[r2SCAN+rVV10] cubic Bi3In5S12 (space group Ia-3d): energy above the convex hull = 74 meV per atom, cohesive energy per atom = 3.48 eV per atom, ρ = 5.41 g/cm3, SOC-corrected formation energy = -0.532 eV per atom
[a dielectric-dependent hybrid with spin–orbit coupling] β-(AlxGa1−x)2O3 (x = 0.25)–β-Al1.5In0.25Ga0.25O3 heterointerface, (−201) orientation, at the in-plane lattice constant of β-Al1.25In0.5Ga0.25O3: CBO (β-Al1.5In0.25Ga0.25O3 − β-Al0.5Ga1.5O3) = 0.683 eV, computed bandgap of β-Al0.5Ga1.5O3 = 5.28 eV, computed bandgap of β-Al1.5In0.25Ga0.25O3 = 6.17 eV